Calculated properties

Formula & Symmetry & Functional & Remark & Result \\
\hline
CeNI & P4/nmm, #129 & r²SCAN+rVV10 & - & unit cell volume 146.8 Å³; number of formula units Z 2 \\
Y₆Mg₂₂Zr & R3m, #160 & r²SCAN & - & volume of the conventional unit cell (hexagonal axes) 2172 Å³; number of atoms in the cell 87 \\
ScZrAl & P4/nmm, #129 & HISS & - & volume of the conventional unit cell (Z = 2) 126.7 Å³ \\
Pd₄GeSi & P4mm, #99 & vdW-DF3-opt2 & - & volume of the conventional unit cell 90.58 Å³; number of formula units Z 1 \\
TlInB₂O₆ & R-3, #148 & MACE-MPA-0 (machine-learned potential) & - & unit cell volume (hexagonal axes) 342.7 Å³; number of formula units Z 3 \\
Li₂CdCrCl₆ & P1, #1 & r²SCAN+U & - & volume of the unit cell 211.4 Å³; number of atoms in the cell 10; volume per atom 21.14 Å³ \\
Ba₁₂Pd₅Ag & C2/m, #12 & r²SCAN+rVV10 & - & cell volume V 1653 Å³; number of formula units Z 2 \\
Al2GaN3 & Immm & MACE-MPA-0 (machine-learned potential) & - & cell volume (Z = 2) 106.2 Å³ \\
CsInSe & P4/nmm, #129 & PBEsol & - & cell volume 218.4 Å³; number of atoms in the cell 6 \\
lead oxalate (PbC₂O₄) & P-1, #2 & r²SCAN+rVV10 & - & unit cell volume 179.1 Å³; number of formula units Z 2 \\
In4Bi & P-3m1 & OFR2 & - & unit cell volume (Z = 1) 134.7 Å³; volume per atom 26.95 Å³ \\
KLi₃ & Fm-3m, #225 & PBEsol & - & cell volume 511.5 Å³; number of formula units Z 4; volume per atom 31.97 Å³ \\
delta-Ni₂Al₃ & P-3m1, #164 & PBEsol & - & unit-cell volume (Z = 1) 67.44 Å³; volume per atom 13.49 Å³ \\
MgPtBi & F-43m & LDA & - & unit-cell volume 260.5 Å³; number of formula units Z 4 \\
MoAg2 & Immm & PBEsol & - & unit cell volume 96.38 Å³; number of formula units Z 2 \\
BaRuNiAs₂ & I-4m2, #119 & AM05 & - & volume of the conventional unit cell 199.0 Å³; number of atoms in the cell 10; volume per atom 19.90 Å³ \\
Mg₂ZnBe₂Se₅ & P1, #1 & r²SCANh & - & cell volume (Z = 1) 215.3 Å³ \\
Ga₂Al₃As₅ & I-4m2, #119 & PBE & - & cell volume 472.6 Å³; number of formula units Z 2; volume per atom 23.63 Å³ \\
CaFeAs₂O₆ & R3, #146 & PET-OMat-S (machine-learned potential) & - & cell volume (hexagonal axes, Z = 3) 459.5 Å³ \\
La2SnSe & R-3m & PET-OMat-S (machine-learned potential) & - & unit-cell volume (hexagonal axes, Z = 3) 386.7 Å³ \\
LaAuSbBi & Pmm2, #25 & r²SCAN & - & unit cell volume 218.6 Å³; number of atoms in the cell 8 \\
Cu2ZnSnSe4 & I-42m & vdW-DF-cx & - & unit cell volume 380.3 Å³; number of atoms in the cell 16; volume per atom 23.77 Å³ \\
Li₂TlAlS₄ & C2, #5 & SevenNet-0 (machine-learned potential) & - & unit cell volume (16 atoms) 359.5 Å³ \\
CoInGaO₄ & Imma, #74 & r²SCAN+U & - & volume of the conventional unit cell (28 atoms) 319.2 Å³; volume per atom 11.40 Å³ \\
Cs₃Tl₃PbCl₈ & R-3m, #166 & r²SCAN+rVV10 & - & unit cell volume (hexagonal axes) 1721 Å³; number of formula units Z 3; volume per atom 38.24 Å³ \\
Sr₂CrTiO₆ & Cmmm, #65 & r²SCAN+U & - & volume of the conventional unit cell 462.8 Å³; number of atoms in the cell 40 \\
LaIrO3 & Pnma & r²SCANh & - & cell volume V 252.8 Å³; number of atoms in the cell 20; volume per atom 12.64 Å³ \\
CdMn₂NAs & Cmcm, #63 & SevenNet-l3i5 (machine-learned potential) & doubtful: it relaxed to a cell whose proportions differ from the given one's by over 8% & unit-cell volume (Z = 4) 298.0 Å³ \\
Zr₄Co₃Rh & Pm, #6 & r²SCAN & - & cell volume 133.8 Å³; number of atoms in the cell 8 \\
WVN2 & P-3m1 & SevenNet-0 (machine-learned potential) & - & unit-cell volume (Z = 1) 38.03 Å³ \\
C8H16Br4S2Te & P21/c & r²SCAN+rVV10 & - & unit cell volume (Z = 2) 770.7 Å³ \\
Al3Se3S & R-3m & TM & - & unit cell volume (hexagonal axes) 846.7 Å³; number of formula units Z 6; volume per atom 20.16 Å³ \\